Simulation summary

formula & space group & method & result \\
\hline
In2SnTe & Pmma & DFT (r2SCAN) & unit cell volume (8 atoms) 295.7 Å³; volume per atom 36.96 Å³ \\
Ag2MnTeO6 & P-31c & DFT-PBE & unit-cell volume 264.4 Å³; number of formula units Z 2 \\
HgCd2Te3 & P3m1 & PET-OMat-S (machine-learned potential) & volume of the conventional unit cell 219.5 Å³; number of formula units Z 1 \\
Rb3Mn2FeF9 & P6_3/mmc & PBE+U & volume of the conventional unit cell 492.0 Å³; number of atoms in the cell 30; volume per atom 16.40 Å³ \\
Al3SbAs2 & P3m1 & DFT-PBEsol & volume of the conventional unit cell 149.6 Å³; number of atoms in the cell 6 \\
Ba2SnTe3 & P-3m1 & rev-vdW-DF2 & conventional cell volume 241.4 Å³; number of atoms in the cell 6; volume per atom 40.24 Å³ \\
Hg4MnSe4Te & I-4 & DFT-PBEsol & unit cell volume 576.0 Å³; number of formula units Z 2 \\
AgCu2Al & I-4m2 & PET-OMat-S (machine-learned potential) & conventional cell volume (8 atoms) 111.7 Å³ \\
CrAsO4 & P2_1/c & DFT-PBE & volume of the conventional unit cell (12 atoms) 118.3 Å³ \\
Rb5CuSb2 & R-3m & PET-OMat-S+D3(BJ) (machine-learned potential) & cell volume (hexagonal axes) 928.5 Å³; number of formula units Z 3; volume per atom 38.69 Å³ \\
BaSc8As4Se6 & P2/m & DFT-PBEsol & unit cell volume (19 atoms) 431.3 Å³ \\
ordered Mg0.25Cd0.75Se & C2/m & DFT-PBEsol & unit cell volume (16 atoms) 349.4 Å³ \\